crystal & symmetry & functional & result \\
\hline
VTi2Si2Ge & Cmmm, #65 & r2SCAN & volume of the unit cell 171.5 Å³; number of formula units Z 2 \\
In2BeSe4 & I-42m, #121 & r2SCAN & cell volume V (14 atoms) 366.0 Å³ \\
Ni2Pt4VTa & C222, #21 & r2SCAN & volume of the conventional unit cell 225.2 Å³; number of atoms in the cell 16; volume per atom 14.07 Å³ \\
FeMnVSi & F-43m, #216 & r2SCANh & cell volume V (Z = 4) 171.7 Å³ \\
LaPbSOCl & Pm & PBEsol & unit cell volume (Z = 2) 251.9 Å³; volume per atom 25.19 Å³ \\
tetragonal silver gallium sulfide & - & PET-OMat-S+D3(BJ) (machine-learned potential) & unit cell volume (Z = 4) 339.8 Å³; volume per atom 21.24 Å³ \\
Sn2LaKO6 & P4/mmm, #123 & PBE & unit cell volume (Z = 1) 137.8 Å³ \\
Zr5Se4 & I4/m & r2SCAN & cell volume (Z = 2) 400.5 Å³ \\
Ge2Sb2Se5 & P-3m1, #164 & r2SCAN+D4 & unit cell volume (9 atoms) 225.2 Å³ \\
Al7Ga8SbAs16 & I-42m, #121 & HSE06 & unit cell volume 1510 Å³; number of formula units Z 2 \\
FeF3 (iron(III) fluoride) & P6_322, #182 & r2SCAN+U & cell volume 94.24 Å³; number of formula units Z 2 \\
In2Al2P2AsSb & Pmm2, #25 & PET-MAD-S 1.6+D3(BJ) (machine-learned potential) & unit cell volume 202.4 Å³; number of formula units Z 1 \\
GaRhSc & Pnma, #62 & MACE-MPA-0 (machine-learned potential) & conventional cell volume 208.0 Å³; number of atoms in the cell 12 \\
In2Zn3S6 & P3m1, #156 & optB88-vdW & volume of the unit cell 242.3 Å³; number of atoms in the cell 11 \\
Ru2BiKO6 & Imm2, #44 & SevenNet-l3i5 (machine-learned potential) & conventional cell volume 250.8 Å³; number of formula units Z 2 \\
CdAl2Pd9 & P-3m1, #164 & r2SCAN+rVV10 & cell volume 177.5 Å³; number of formula units Z 1; volume per atom 14.79 Å³ \\